Simulation summary

We ran r2SCAN on ScSF (P42/mmc) and found that its net moment is 0.00 μB/formula unit.
When GaNbTe (gallium niobium telluride) (P4/nmm) is calculated with r2SCAN, the total magnetic moment per formula unit is 0.00 μB.
We ran HSE06 on CrHfAs2 (chromium hafnium arsenide) (P-3m1) and found that its magnetic moment is 0.00 μB/formula unit.
When WC-type CrC is calculated with r2SCAN, the total spin moment is 0.00 μB/formula unit.
We ran r²SCAN+rVV10 on AuSr16Tl15Br32Cl16 (Cm) and found that its net moment per formula unit is 0.00 μB.
When CaSr3Si2O8 (C2/c) is calculated with r2SCAN, the net moment per formula unit is 0.00 μB.
When TlAgCuNa3As2 (P1) is calculated with r2SCAN, the magnetic moment is 0.00 μB/formula unit.
When the Ni-Pd compound Ni3Pd (P-6m2) is calculated with PBEsol (remark: another spin order may be lower), the total spin moment per formula unit is 2.35 μB.
We ran r2SCAN on the Pd-In compound Pd8In (I4/mmm) and found that its net moment is 0.00 μB/formula unit.
When the Gd-Ir-Ga compound GdIr2Ga2 (I4/mmm) is calculated with WC (remark: another spin order may be lower), the total spin moment per formula unit is 7.12 μB.
We ran PBE on Si5C2N4 (P31m) and found that its total spin moment per formula unit is 0.00 μB.
When PdSeS (P212121) is calculated with r²SCAN+rVV10, the net moment is 0.00 μB per formula unit.
We ran r²SCAN+rVV10 on the Cs-In-Bi compound Cs2InBi3 (R3m) and found that its magnetic moment per formula unit is 0.00 μB.
When HgTiO3 (mercury titanium oxide) (C2/m) is calculated with r²SCAN+D4, the net magnetic moment per formula unit is 0.00 μB.
When Ir2CoSi (Pnma) is calculated with r2SCAN, the magnetic moment is 0.00 μB/formula unit.
We ran r²SCAN+rVV10 on Sc2AgAl (P4/mmm) and found that its total magnetic moment per formula unit is 0.00 μB.
We ran r2SCAN on Ba4YBi2TaO12 (R3) and found that its net moment is 0.00 μB/formula unit.
When H4MnO2Cl2 (C2/m) is calculated with TPSS (remark: other calculations of this phase find no net moment), the magnetic moment is 5.00 μB/formula unit.
We ran r2SCAN on Mg4Pd3 (R-3) and found that its magnetic moment is 0.00 μB per formula unit.
We ran PBEsol on Ir2La3B2N3 (I4/mmm) and found that its magnetic moment is 0.00 μB/formula unit.
We ran HSE06 on the U-Pt-Al compound UPt5Al2 (I4/mmm) (remark: another spin order may be lower) and found that its total spin moment is 2.05 μB per formula unit.
When U2ReC2 (uranium rhenium carbide) (I4/mmm) is calculated with r2SCAN, the net magnetic moment is 0.00 μB per formula unit.
When BiZr2F11 (bismuth zirconium fluoride) (Ibam) is calculated with r2SCAN, the magnetic moment is 0.00 μB/formula unit.
When CaMg2As2 (calcium magnesium arsenide) (P-3m1) is calculated with r²SCAN+rVV10, the magnetic moment per formula unit is 0.00 μB.
When SrFe2O4 (strontium iron oxide) (Imma) is calculated with PBEsol, the total spin moment is 0.05 μB per formula unit.
When KMn4P3O12 (Pnma) is calculated with r²SCAN+U, the net magnetic moment is 0.00 μB/formula unit.
When GeBPO5 (P212121) is calculated with r²SCAN+rVV10, the net magnetic moment is 0.00 μB/formula unit.
When the Lu-Ni-Sn compound LuNiSn (Pnma) is calculated with PBE, the magnetic moment is 0.00 μB per formula unit.
We ran r2SCAN on PaTe (protactinium telluride) (R-3m) and found that its total spin moment per formula unit is 0.00 μB.
We ran r2SCAN on Nb2MnSi6 (niobium manganese silicide) (C222) (remark: another spin order may be lower) and found that its total magnetic moment is 1.08 μB/formula unit.
When the La-Ce-Cu-Sn compound LaCeCu2Sn2 (P-6m2) is calculated with r2SCAN (remark: another spin order may be lower), the net magnetic moment per formula unit is 1.02 μB.
When Mg2Rh2B (magnesium rhodium boride) (I4/mmm) is calculated with PBEsol, the magnetic moment per formula unit is 0.00 μB.